DFT results

Calculations on NaLaNb2O7 [I-4m2] with HSE06 hybrid DFT yield a theoretical band gap of 3.1 eV.
Calculations on Ba3Np2VO9 [Cc] with r²SCAN+U yield a V-site Vzz of -7.13 ×10²¹ V/m², a V quadrupolar asymmetry parameter ηQ of 0.23, a V quadrupolar coupling constant CQ (absolute value) of 8.97 MHz and a highest zero-field quadrupole resonance frequency of the V nuclei of 1.91 MHz.
Calculations on AgSeO3 [C2/m] with r²SCAN+rVV10 and HSE06 yield a total (electronic + ionic) dielectric constant of 8.
With r²SCAN+rVV10 shifted to the HSE06 gap, we obtain for C18H14FNO2 [P-1] a refractive index at 589 nm for light polarized at 38° to a of 1.59, a RI at 589 nm (15° from the c axis) of 1.89 and a refractive index at 589 nm in a direction 44° from the b axis of 2.19.
With r2SCAN meta-GGA, we obtain for Heusler Co2MnGa [Fm-3m] a magnetisation μ0M of 1.12 T and a spin polarization P at the Fermi energy of 20 %. In experiments on Co2MnGa (Fm-3m), the saturation moment per atom is 1.01 μB (L21, spontaneous magnetisation at 4.2 or 5 K).
With r²SCAN+rVV10, we obtain for TiAsSe4 [C2/m] (remark: metallic, and in good metals electrons carry most of the heat) a B/G ratio of 1.84, a longitudinal speed of sound of 3.30 km s⁻¹, a transverse speed of sound of 1.85 km s⁻¹, an average sound velocity of 2.06 km s⁻¹, a Debye temperature TD of 216 K and a minimum lattice thermal conductivity κ_min of 0.48 W/(m·K).
With r2SCAN meta-GGA, we obtain for Co interstitial migration in Cu2O [Pn-3m] (cuprite, neutral charge state, unpaired electrons: 3) (remark: The search reached its limit of time before it had tried every likely hop, so a lower path is likelier than usual; Not every hop of the path was converged in the final supercell) a ΔEm for 3D migration of 0.76 eV.
Calculations on LiUN2 [I4_1/amd] with r2SCAN meta-GGA yield a N quadrupolar coupling constant CQ (absolute value) of 0.903 MHz and a highest zero-field quadrupole resonance frequency of the N nuclei of 0.822 MHz.
With r²SCAN with HSE06 band edges, we obtain for a vacant W site (VW) in wolframite-type ZnWO4 (remark: further charges may be stable) a (-/2-) CTL above the VBM of 2.30 eV and a (-/2-) CTL below the CBM of 2.09 eV.
With r²SCAN+rVV10, we obtain for SrYCuTe3 [Cmcm] an a-axis hole effective mass of 0.46 m_0, a hole mass parallel to the c-axis of 0.48 m_0 and a b-axis hole mass mh,b of 1.1 m_0.
With r2SCAN meta-GGA, we obtain for LaNi5B2 [Immm] a 450 nm reflectance of 56 %, a 550 nm reflectance of 61 %, a 633 nm reflectance of 63 % and a 650 nm reflectance of 63 %.
Calculations on ZrSSe [P3m1] ((0001) in-plane biaxial strain of +1%) with HSE06+D3(BJ) yield a theoretical minimum direct energy gap of 2.057 eV.
Calculations on the 99Ru Mössbauer spectrum of GdRuO4 [C2/c] with r2SCAN meta-GGA yield a Ru IS vs. Ru metal of 0.01 mm/s, a quadrupolar coupling constant at the Ru nucleus of 0.30 mm/s, a Ru-site Vzz of 3.84 ×10²¹ V/m² and a Ru quadrupolar asymmetry parameter ηQ of 0.71.
With HSE06 hybrid DFT, we obtain for Cs3BP2 [C2/c] a theoretical band gap of 2.4 eV.
With PET-OMat-S (machine-learned potential), we obtain for AgFeIr2 [Fm-3m] a volume of 15 Å^3/atom.
With HSE06 hybrid DFT, we obtain for NaCdVO4 [Cmcm] a high-frequency dielectric constant of 3.46, an optical refractive index of 1.86, a birefringence magnitude of 0.048, a sub-gap reflectivity R of 0.090 and an electronic polarizability volume of 10.1 Å³ per formula unit.